crystal  symmetry  functional  remark  result
Ru4GeSn3  R3  GGA-PBE  -  volume of the unit cell (hexagonal axes) 416.1 Å³; number of formula units Z 3
Mn3Si2Te6  P-31c  GGA-PBEsol  not the ground state  volume of the unit cell (22 atoms) 555.9 Å³
ordered Sn1.5Ge1.5C  R3m  GGA-PBEsol  -  volume of the unit cell (hexagonal axes, 24 atoms) 448.6 Å³
MgGa2Te4  Aem2  GGA-PBEsol  -  volume of the unit cell 877.2 Å³; number of atoms in the cell 28
GdZrB4  P6/mmm  r²SCAN  -  volume of the unit cell 67.80 Å³; number of formula units Z 1; volume per atom 11.30 Å³
HfBH  R-3m  GGA-PBEsol  -  volume of the unit cell (hexagonal axes) 164.0 Å³; number of formula units Z 6
BCT-zinc oxide  -  PET-OMat-S (machine-learned potential)  -  volume of the unit cell (Z = 4) 103.9 Å³
LiPbI3 (lithium lead iodide)  R-3  r2SCAN+rVV10  -  volume of the unit cell (hexagonal axes) 1104 Å³; number of atoms in the cell 30
HgMnGaF6  P321  PBE+U  -  volume of the unit cell 401.2 Å³; number of formula units Z 3
BaSrMg4Cu4  Cmmm  HSE  -  volume of the unit cell 473.7 Å³; number of formula units Z 2; volume per atom 23.68 Å³
Ba5Cr5O14  P-3m1  r2SCAN+U  -  volume of the unit cell (24 atoms) 340.6 Å³
BaIrIn2  Cmcm  r²SCAN  -  volume of the unit cell (16 atoms) 421.0 Å³
Sr2SnZrO6  I4/m  r²SCAN  -  volume of the unit cell 272.9 Å³; number of formula units Z 2
CaCo2P2  I4/mmm  r²SCAN  -  volume of the unit cell (10 atoms) 141.7 Å³
Zr5Sb4  P63/mcm  r²SCAN  -  volume of the unit cell 400.5 Å³; number of formula units Z 2
Cd3Zn3S4Se2  C2  HSE  -  volume of the unit cell 567.6 Å³; number of formula units Z 2; volume per atom 23.65 Å³